First-principles data

intermetallic V5W4Mn (P4/mmm) / DFT (r2SCAN) / energy above hull: 26 meV/atom / cohesive energy: 5.93 eV/atom / states at Fermi level: 0.66 per eV per atom / unenhanced Sommerfeld coefficient: 15.5 mJ/(mol K²) / density: 12.2 g/cm³ / formation energy with spin-orbit coupling: -0.077 eV/atom
intermetallic Rh2PtZn (C2/m) / DFT (r2SCAN) / energy above hull: 82 meV/atom / cohesive energy: 4.74 eV/atom / states at Fermi level: 0.89 per eV per atom / unenhanced Sommerfeld coefficient: 8.40 mJ/(mol K²) / density: 13.83 g/cm³ / formation energy with spin-orbit coupling: -0.232 eV/atom